Computed values

In2Te5 (I4/m) by MGGAC → harmonic average of the effective mass of holes over crystal directions 0.584 m₀
Li2CaMgBr5Cl (P1) by r²SCAN → harmonic average of the effective mass of holes over crystal directions 1.325 m₀, largest normal-mode wavenumber at the simulation cell's Brillouin-zone center 286.9 cm⁻¹, energy of mixing ΔE_mix (reference states: Li2CaMgCl6 and Li2CaMgBr6, both in space group R3) 0.972 meV atom⁻¹
C12H14Cl2P2O8 (P-1) by mBJ (remark: doubtful) → harmonic average of the effective mass of holes over crystal directions 4.275 m₀
Pb2Cd3S3Se2 (R3m) by r²SCAN → harmonic average of the effective mass of holes over crystal directions 0.435 m₀
Mg2PbZn2Te5 (I-4m2) by PBEsol+D3(BJ) → harmonic average of the effective mass of holes over crystal directions 0.872 m₀
PbGe4O9 (C2), uniaxial strain ε = +2.4% along [100] by OFR2 (remark: doubtful) → harmonic average of the effective mass of holes over crystal directions 2.881 m₀
Cs4MgAs2 (R-3m) by r²SCAN → harmonic average of the effective mass of holes over crystal directions 1.618 m₀
CaHP (Pnma) by r2SCAN+D4 → harmonic average of the effective mass of holes over crystal directions 0.354 m₀
Zn2SSe (R3m), pressurized to 4.5 GPa by GLLB-SC → harmonic average of the effective mass of holes over crystal directions 0.336 m₀
Al3GaS4Se2 (Cm) by PBEsol (remark: doubtful) → harmonic average of the effective mass of holes over crystal directions 1.903 m₀
C6H8Al2O4 (P-1), uniaxially strained by +2% along [001], zero transverse strain by rMS-RPBEl → harmonic average of the effective mass of holes over crystal directions 1.306 m₀
AuBr3 (P21/c), fixed AuCl3 cell by rev-vdW-DF2 (remark: doubtful: the gap is so narrow that the bands may be inverted) → harmonic average of the effective mass of holes over crystal directions 1.100 m₀
C6H10BrNO2 (P-1) by r2SCAN+D3(BJ) (remark: doubtful) → harmonic average of the effective mass of holes over crystal directions 5.170 m₀
TlTaO4 (P2/c) by PBEsol (remark: doubtful) → harmonic average of the effective mass of holes over crystal directions 0.946 m₀
La4Y2O9 (P3m1) by HSE06 (remark: doubtful) → harmonic average of the effective mass of holes over crystal directions 3.205 m₀
RbBaBr3 (Pmmn) by HSE06 (remark: doubtful) → harmonic average of the effective mass of holes over crystal directions 2.937 m₀
Pb3Ti2SnO9 (Cm), uniaxial strain ε = -1.5% along [001] by PBEsol → harmonic average of the effective mass of holes over crystal directions 0.607 m₀, E_strained − E_unstrained 1.874 meV atom⁻¹, uniaxial stress σ (positive in tension) -3.006 GPa
Mg6S5 (C2/m) by optB88-vdW → harmonic average of the effective mass of holes over crystal directions 0.585 m₀
RbNaMg2P2 (P4mm) by MS1 (remark: doubtful) → harmonic average of the effective mass of holes over crystal directions 0.784 m₀
SnPbSi2O8 (C2/m) by PBEsol → harmonic average of the effective mass of holes over crystal directions 1.421 m₀, Voigt–Reuss–Hill shear modulus 107.1 GPa, E_Hill 276.8 GPa, Poisson's ratio (Hill) 0.292, longitudinal sound speed in the polycrystalline material 7.317 km s⁻¹
Ba2PbTe3 (P-3m1), -2% (0001) biaxial strain by r²SCAN → harmonic average of the effective mass of holes over crystal directions 0.651 m₀, E_strained − E_unstrained 5.250 meV atom⁻¹, average in-plane stress (tensile positive) -0.999 GPa
Na2LiRhCl6 (R3) by r2SCAN+rVV10+SOC (remark: doubtful) → harmonic average of the effective mass of holes over crystal directions 5.452 m₀
MgGa2S3Se (P1) by r²SCAN → harmonic average of the effective mass of holes over crystal directions 0.670 m₀
Ta4Ir5Sb5 (I-4) by r²SCAN → harmonic average of the effective mass of holes over crystal directions 0.725 m₀